Computed values

We ran r2SCAN+D4 on MgZn₄Te₅ [No. 119] and found that its lowest Γ-point phonon frequency excluding acoustic modes (imaginary reported as negative) is 38.31 cm⁻¹, its orientationally averaged electronic relative permittivity ε_r,∞ is 7.151 and its n_avg (long-wavelength limit, mean over directions) is 2.674.
When Rb₂NbBr₅Cl [No. 107] is calculated with r2SCAN+rVV10, the energy above the convex hull is 0.0 meV per atom, the cohesive energy is 3.52 eV/atom and the D_calc is 4.09 g cm⁻³.
When InBi [No. 129] (applied [100]–[001] shear of +2.25%) is calculated with DFT-PBEsol, the lowest Γ-point phonon frequency excluding acoustic modes (imaginary reported as negative) is 39.72 cm⁻¹.
When F on O's site in YInO3 [P63cm] (site 6c at 0.31 0 0.1, in the growth that favours it most) is calculated with r2SCAN with HSE06 band edges, the charge-state +1 formation energy (E_F at the VB maximum) is -2.56 eV and the charge-state 0 formation energy (E_F at the VB maximum) is 0.97 eV.
When As_Si in SiCl₂ [No. 62] (1/8 substitution) is calculated with r2SCAN+D3(BJ) (remark: doubtful), the computed largest energy gap near the Fermi level is 0.632 eV.
We ran r2SCAN+rVV10 on Mo₂SeS₃ [No. 156] and found that its pressure coefficient dω/dp of the highest optical phonon is 2.6 cm-1/GPa, its Gruneisen parameter of the highest phonon mode is 0.23, its minimum mode Grüneisen parameter γ_min (ω ≥ 50 cm-1) is 0.23 and its bulk modulus B is 41 GPa.
We ran DFT-r2SCAN on Sr₂YNbO₆ [No. 12] and found that its elastic stiffness constant C11 is 263 GPa, its elastic stiffness constant C12 is 71.4 GPa, its elastic stiffness constant C13 is 108 GPa, its elastic stiffness constant C22 is 248 GPa, its elastic stiffness constant C23 is 108 GPa and its elastic stiffness constant C33 is 255 GPa.
When CoNiP₆ [No. 12] is calculated with DFT-r2SCAN, the plasma frequency is 2.52 eV, the r.m.s. Fermi speed is 2.70 ×10⁵ m/s, the ρ·λ is 22.3 ×10⁻¹⁶ Ω m², the minimum plasma energy ħω_p is 2.13 eV, the maximum plasma energy ħω_p is 2.75 eV and the figure of merit ρλ along the optimal transport axis is 19.0 ×10⁻¹⁶ Ω m².
When Fr₂EuH₄ [No. 139] is calculated with r2SCAN+rVV10 shifted to the HSE06 gap, the n_o(589 nm) is 1.77 and the refractive index at 589 nm for light polarized along c is 2.07.
We ran r2SCAN+rVV10 on Tl₃U₃TcS₈ [No. 166] and found that its modulus of the U atomic spin moment with SO coupling is 2.00 μB and its modulus of the Tc atomic spin moment with SO coupling is 0.97 μB.
We ran DFT-r2SCAN on CsAg2F6 [R-3] and found that its ab-plane effective electron mass is 13 mₑ and its electron mass parallel to the c-axis is 1.4 mₑ.
We ran DFT-r2SCAN on CaZn₁₃ [No. 226] and found that its modulus of rigidity is 53.1 GPa, its Young's modulus (Y) is 132 GPa, its lateral contraction ratio ν is 0.25, its D_calc is 6.80 g cm⁻³, its K is 87.2 GPa and its universal anisotropy index A^U is 0.27.
We ran EAM (force field) on MgTi₂Pt₃ [No. 123] (remark: doubtful: it relaxed to a cell whose proportions differ from the given one's by over 8%) and found that its single-crystal elastic constant C44 is 37.84 GPa, its Hill-averaged Poisson ratio is 0.382, its longitudinal sound speed in the polycrystalline material is 3.841 km s⁻¹, its transverse acoustic velocity v_T in polycrystalline form is 1.679 km s⁻¹ and its elastic Debye temperature θ_D is 221.4 K.
When the Mn₅O₈ (0001) surface [No. 166] is calculated with DFT-r2SCAN (remark: on (0001), O next to Mn, H to O), the E_ads(dissociated H₂O, adjacent fragments, r2SCAN) is 0.05 eV.
We ran DFT-r2SCAN on Cu₂BiAlOSe₃ [No. 1] (remark: without LO-TO splitting) and found that its highest Γ-point phonon frequency is 755 cm⁻¹.
We ran BLYP on TaGe [No. 65] and found that its density of states N(E) averaged over approximately E_F ± 0.4 eV is 0.922 states/eV per atom.
When iseite (Mn₂Mo₃O₈) is calculated with DFT-r2SCAN, the formation energy is -2.10 eV/atom.
We ran r2SCAN with spin–orbit coupling on MnNi₆Rh₅ [No. 71] and found that its μ₀M_spin is 1.07 T.
When CsLaCdTe₃ [No. 63] is calculated with r2SCAN and r2SCAN+rVV10, the ε(0) is 10.8.
When Sr₆Fe₅O₁₅ [No. 1] is calculated with r2SCAN+U, the depth of the opposite-spin VBM below the overall VBM is 0.04 eV and the absolute difference between majority- and minority-spin CBM energies is 0.12 eV.
We ran PET-OMat-S (machine-learned potential) on Mn₃Pt₇ [No. 12] (uniaxial strain ∥ [010]: -1%) and found that its volume is 15.1 Å3/atom.
When Ag2Zn3Al2 [C2/m] is calculated with DFT-r2SCAN, the ρλ along the worst axis is 15.5 ×10⁻¹⁶ Ω m².
We ran r2SCAN+rVV10 with HSE06 band edges on Te vacancy in AgInTeS [Cc] (in the growth that favours it most) and found that its defect formation energy with E_F halfway between the VBM and CBM is 1.64 eV.
We ran DFT-r2SCAN on MnRhGa [P63/mmc] and found that its volume is 14.2 Å3/atom.